Co2FeGa in Fm-3m; PBEsol; maximum local moment m_max 2.73 μ_B; μ_0M_s 1.30 T; magnitude of the spin polarisation P at the Fermi energy 62 %; E(lowest non-FM order) − E(FM) 133 meV per magnetic atom [measured: saturation moment per atom = 1.29 μB]
TiPtAg in P4/nmm; r2SCAN; formation energy from the elements -0.57 eV per atom
C14H8N2S2 in P21/c; r2SCAN+rVV10; elastic constant C44 11.0 GPa; elastic constant C55 5.4 GPa; elastic constant C66 13.9 GPa; elastic constant C15 -0.5 GPa; elastic constant C25 3.1 GPa; elastic constant C35 -2.6 GPa
BaLaMn2S5 in P4/mmm, at 4 GPa; PBEsol+SOC; density of states within about 0.2 eV of the Fermi energy 0.423 states/eV per atom; maximum site-projected spin moment 3.171 μ_B; highest atom-resolved orbital moment mL in absolute value 0.013 μ_B
SrPtAs in P63/mmc, (10-12) surface, ending in PtAs over 2 Sr; r2SCAN; change in distance of the outermost As atoms from the slab midplane on relaxation -0.10 Å; change in distance of the outermost Pt atoms from the slab midplane on relaxation -0.27 Å
BrCaCl4NaSn in Cm; DD-RSH-CAM with spin-orbit coupling; calculated Eg 3.56 eV
Ac3Na3S8U in R-3m; r2SCAN+rVV10; 300 K effective density of valence-band states NV 1.1e+20 per cm³; energy offset ΔE to the next same-spin valence band 0.29 eV; ΔE to VB top of opposite spin 1.67 eV
Ba3In4Sn2 in C2/m; r2SCAN; reflectivity (450 nm) 46 %; reflectivity (550 nm) 45 %; reflectivity (633 nm) 47 %; reflectivity (650 nm) 47 %
hexagonal lanthanum oxide in P-3m1, H_i-Sr_La pair; HSE06 (remark: the host may rearrange around Sr_La–H_i(+1); shallow levels aren't counted); highest stable charge state q_max 1 e
Ge2Zr5 in C2/c; r2SCAN; formation energy from the elements -0.58 eV per atom
Ca6SnO8 in Fm-3m, electrons; r2SCAN + SOC; Seebeck coefficient S at T = 600 K and doping concentration 1e+18 cm⁻³ -472 μV K⁻¹; Seebeck coefficient S at T = 600 K and doping concentration 1e+19 cm⁻³ -277 μV K⁻¹; Seebeck coefficient S at T = 600 K and doping concentration 1e+20 cm⁻³ -109 μV K⁻¹
CdRhF5 in C2/c; r2SCAN; effective hole mass along the crystallographic c axis 1.9 m_0; mh* normal to the bc plane 24 m_0
AuInSr in Pnma, (010) surface plane, 9.5 Å film; r2SCAN; average nearest-neighbor distance 2.934 Å; extent of the slab's atomic coordinates along the surface normal 7.338 Å; shortest nearest-neighbor distance 2.776 Å
CaNiSiO4·H2O in Cc; r2SCAN+U; volume 10.6 Å3/atom
Ga2MgTe4 in R-3m; r2SCAN+rVV10; electric field gradient Vzz at Mg -0.015 ×10²¹ V/m²; asymmetry parameter of the electric field gradient at Mg 0.00; Mg quadrupolar coupling magnitude 0.073 MHz; highest pure quadrupole resonance frequency of magnesium 0.022 MHz; electric field gradient Vzz at Ga -5.28 ×10²¹ V/m²; asymmetry parameter of the electric field gradient at Ga 0.00
K3Al2Sb3 in Cmcm; r2SCAN+rVV10; energy above the hull (EAH) 0.0 meV per atom; E_coh per atom 2.85 eV per atom; mass density 3.29 g/cm^3; DFT+SOC formation energy -0.523 eV per atom
Y6Ni2Cu in Immm; r2SCAN; unscreened free-carrier plasma energy ħω_p 1.69 eV; lowest principal unscreened plasma frequency 1.26 eV; lowest plasmon energy 11.93 eV; negative of the ratio of the real to the imaginary part of the permittivity at 633 nm 0.20; solar absorptivity of the opaque material 42 %; VLT (10 nm film) 26 %
BaCu2Sn2 in C2/m; r2SCAN; mass density 6.845 g/cm^3; average nearest-neighbor distance 2.746 Å; lattice parameter along the a axis 11.90 Å; lattice constant b 4.372 Å; unit-cell parameter c 4.894 Å; β angle of the conventional unit cell 107.1 °
BaSe4Ta2 in Pmm2; r2SCAN+rVV10; shear modulus of elasticity 35 GPa; Young's modulus of elasticity 89 GPa
C16H12CdN10S2 in P-1, (001) surface, ending in H over CH, H, half a plane of C, half a plane of C, N, C and C, from the bulk band edges; HSE06; surface electron affinity χ 1.31 eV
Ca2O4Zr in Pbam; r2SCAN; frequency of the most intense IR-active phonon 286 1/cm; IR intensity of the most intense mode 1979 km/mol; total integrated IR intensity 6203 km/mol; highest LO frequency of the IR-active modes 658 1/cm
ZnO (zinc oxide), H_i-In_Zn pair; PBE0; complex binding energy for (In_Zn–H_i)•• from In_Zn• + H_i• (isolated defects minus complex) -0.52 eV
AsC2InZr4 in P-6m2; r2SCAN; formation energy from the elements -0.97 eV per atom
Si2N2O (disilicon dinitride oxide) in Cmc21, P_Si-P_Si pair; r2SCAN (remark: some electrons of P_Si–P_Si(-4) may be the host's own; P_Si–P_Si(-4) may not be converged); metastable (4−/3−) charge transition level above the VBM 5.23 eV